Computed values

| Crystal | Symmetry | observed | Method | Vibrational entropy (50 K) [J/(mol K)] | Vibrational entropy (100 K) [J/(mol K)] | Vibrational entropy (200 K) [J/(mol K)] | Vibrational entropy (298 K) [J/(mol K)] | Vibrational entropy (600 K) [J/(mol K)] | Vibrational entropy (1000 K) [J/(mol K)] |
|---|---|---|---|---|---|---|---|---|---|
| SrCaGe | Pnma | - | r²SCAN | 16.2 | 47.1 | 91.5 | 120.0 | 171.3 | 209.4 |
| RbCO2N5 | Cc | - | r²SCAN | 36.9 | 82.8 | 144.9 | 190.8 | 296.1 | 393.3 |
| Th2S3-type Ti2O3 | Pnma | Ti2O3 (R-3c): standard entropy 77.2 J/(mol K) (298.15 K) | r2SCAN+U | 1.0 | 9.0 | 40.0 | 72.0 | 145.5 | 206.0 |
| double perovskite Ca2MnWO6 | - | - | r2SCAN+U | 11 | 49 | 134 | 205 | 358 | 480 |